DFT results

HfV3C2N2 (P3m1), on the lattice of HfTa3C2N2; PBEsol+DMFT; electronic specific-heat coefficient γ 35.928 mJ/(mol K²)
NbSn (Pm-3m); PBEsol+DMFT; electronic specific-heat coefficient γ 4.426 mJ/(mol K²)